SrSc2TiO6 (space group P4/mmm)
functional: r2SCAN
volume of the unit cell (Z = 1): 125.1 Å³
volume per atom: 12.51 Å³

Ti2TaAl (space group P4/mmm)
functional: mBEEF
unit cell volume: 66.04 Å³
number of atoms in the cell: 4
volume per atom: 16.51 Å³

NaTaSi2N4 (space group P63/mmc)
functional: r2SCAN
volume of the unit cell: 168.2 Å³
number of formula units Z: 2

Al2InGa3P6 (space group Cm)
functional: PET-MAD-S 1.6 (machine-learned potential)
volume of the conventional unit cell: 513.1 Å³
number of atoms in the cell: 24

CoGe (space group P-62m)
functional: PBEsol
unit cell volume: 80.34 Å³
number of formula units Z: 3

TbCo4B (space group P6/mmm)
functional: r2SCAN
unit cell volume: 147.5 Å³
number of atoms in the cell: 12

Hf2CoAl3 (space group R-3m)
functional: r2SCAN
conventional cell volume (hexagonal axes): 291.2 Å³
number of atoms in the cell: 18
volume per atom: 16.18 Å³

Ta2Zr2S6TeSe (space group Cm)
functional: HSE06
volume of the unit cell: 596.1 Å³
number of formula units Z: 2

Sc2P3N7 (space group P-421m)
functional: r2SCAN
unit cell volume (Z = 2): 249.6 Å³

KNd3Te4 (space group P63/mmc)
functional: r2SCAN+rVV10
conventional cell volume (Z = 2): 546.6 Å³

HoAgTi2O6 (space group Pm)
functional: r2SCAN
volume of the conventional unit cell: 223.0 Å³
number of atoms in the cell: 20

LiCo6Pb4 (space group R-3m)
functional: PBE
volume of the conventional unit cell (hexagonal axes): 554.4 Å³
number of formula units Z: 3
volume per atom: 16.80 Å³

Pb5SnSe6 (space group C2/m)
functional: r2SCAN+rVV10
unit-cell volume (24 atoms): 686.6 Å³
volume per atom: 28.61 Å³

NiAuSn2 (space group P-3m1)
functional: MACE-MPA-0 (machine-learned potential)
unit-cell volume (Z = 1): 81.51 Å³

HfTe4 (space group P4/mcc)
functional: LDA
volume of the conventional unit cell: 292.6 Å³
number of atoms in the cell: 10
volume per atom: 29.26 Å³

SrCo3O4 (space group Pm-3m)
functional: r2SCAN+rVV10
unit cell volume (Z = 1): 90.76 Å³
volume per atom: 11.35 Å³